Computed values

compound; symmetry; case; theory; real part of the refractive index at 589 nm (provided the direct gap exceeds the photon energy); birefringence at 589 nm (if below the direct band gap)
Bi2Ti2O7; P31; gap: own, wavelength: 589, thickness: 500; r²SCAN with independent particles and r²SCANh's gap, at 589 nm; 2.56; 0.002